Computed values

r²SCAN+U gives TlRa<sub>2</sub>LaCu<sub>2</sub>O<sub>7</sub> in Pmm2 a net magnetisation per formula unit of 0.00 μ_B.

r²SCAN predicts that Ba2CuUO6 in I4/m has a magnetic moment of 0.00 μB per formula unit.

r²SCAN predicts that SrCa<sub>2</sub>SbN in P4/mmm has a net moment per formula unit of 0.00 μB.

r²SCAN+U predicts that LiMnVO4 in Cmcm has a total magnetic moment of 0.00 μB per formula unit.

HSE06 predicts that MnCoNbSi2 in I-4m2 (remark: not the ground state) has a net moment per formula unit of 5.0 μB.

r²SCAN predicts that V<sub>5</sub>MoRh<sub>2</sub> intermetallic in Amm2 has a magnetic moment of 0.92 μB per formula unit.

r²SCAN predicts that LaNi<sub>2</sub>SnSb (lanthanum nickel tin antimonide) in P4/nmm has a net magnetic moment of 0.00 μB/formula unit.

r²SCAN gives Rb<sub>2</sub>NbSbO<sub>6</sub> in Fm-3m a magnetic moment of 0.00 μB/formula unit.

r²SCAN predicts that Hf<sub>3</sub>Mn<sub>2</sub>Zn intermetallic in P4/mmm has a magnetic moment of 3.69 μB/formula unit.

r²SCAN+rVV10 gives Y<sub>3</sub>SbSe<sub>6</sub> in P2<sub>1</sub>/m a total spin moment of 0.00 μB/formula unit.

r²SCAN gives MnIr<sub>4</sub> intermetallic in I4/m a total spin moment of 0.00 μB/formula unit.

r²SCAN+rVV10 predicts that Ca<sub>3</sub>SiO in P6<sub>3</sub>/mmc has a magnetic moment per formula unit of 0.00 μB.

PBEsol predicts that MnW<sub>3</sub>Co<sub>8</sub> intermetallic in P-4m2 (remark: another spin order may be lower) has a magnetic moment per formula unit of 7.01 μB.

r²SCAN gives orthorhombic Ca<sub>2</sub>Si a net magnetisation per formula unit of 0.00 μ_B.

r²SCAN+rVV10 gives Nb<sub>3</sub>Se<sub>8</sub>Br<sub>4</sub> in P2/m a net moment of 0.00 μB/formula unit.

PBEsol gives FePbGeTaO6 in F-43m (remark: another spin order may be lower) a magnetic moment of 4.40 μB/formula unit.

r²SCAN gives CoVO<sub>3</sub>F<sub>2</sub> in Cmcm (remark: another spin order may be lower) a magnetic moment of 4.00 μB per formula unit.

r²SCAN predicts that Co<sub>3</sub>Ni<sub>4</sub>CuSi<sub>16</sub> (cobalt nickel copper silicide) in R-3m has a total spin moment per formula unit of 0.00 μB.

PBE predicts that B2 MnPd (remark: not the ground state) has a magnetic moment of 4.48 μB/formula unit.

r²SCAN+rVV10 predicts that Mg8Hg7TcSe8S8 in R3m, No. 160 has a magnetic moment per formula unit of 0.00 μB.

PBE gives CsOs<sub>2</sub>P<sub>2</sub> (cesium osmium phosphide) in I4/mmm a net moment of 0.00 μB/formula unit.

PBEsol gives OsSiS in Pmn2<sub>1</sub> a total magnetic moment of 0.00 μB per formula unit.

r²SCAN+rVV10 gives Ag<sub>2</sub>HgSnSe<sub>2</sub>S<sub>2</sub> in C2 a magnetic moment of 0.00 μB per formula unit.

r²SCAN+rVV10 predicts that Cs<sub>2</sub>IrBrCl<sub>5</sub> in I4mm has a total magnetic moment per formula unit of 0.00 μB.